Within r2SCAN+rVV10, GaVSi7O18 (P1, triclinic) is found to have a formation energy of -2.9 eV/atom.
LiLu2RuO6 (P21/c, monoclinic) was studied in DFT-HSE06, where its formation energy equals -2.5 eV/atom.
Within r2SCAN+U, YCrSbO6 (P-31c, trigonal) is found to have a formation energy of -2.5 eV/atom.
Within DFT-PBEsol, Mn2FeCoNi8 (Fmmm) (remark: not the ground state) is found to have a formation energy of 0.0 eV/atom.
Within optB88-vdW, Al3Y3AgCuZn (P-6) (remark: doubtful: it includes the strain energy of another functional's geometry) is found to have a formation energy of -0.5 eV/atom.
Within DFT-r2SCAN, Ba2H3Cl (P-3m1) is found to have a formation energy of -1.2 eV/atom.
Within DFT-r2SCAN, Li2SiSb (P4/mmm) is found to have a formation energy of -0.2 eV/atom.
Within r2SCAN+U, YCrO4 (I4122, tetragonal) is found to have a formation energy of -2.8 eV/atom.